DFT results

C₈H₆EuNO₈ [P1̄] was studied in r²SCAN+rVV10, where its electron effective mass m* equals 15.00 m_e.

Within r²SCAN, TlInF3 [I4/mmm] is found to have an E_above_hull of 0.0 meV atom⁻¹, a cohesive energy per atom of 3.74 eV atom⁻¹, a mass density of 6.72 g cm⁻³ and an E_form (SOC) of -2.275 eV atom⁻¹.

CsCr(AsO4)2 [C2/m] was studied in HSE06, where its theoretical E_g equals 1.1 eV.

Within r²SCAN, PuAuAs₂ [P4/nmm] is found to have a Bader partial charge averaged over Pu sites of 1.50 e, a Bader partial charge averaged over Au sites of -0.30 e and a Bader partial charge averaged over As sites of -0.60 e.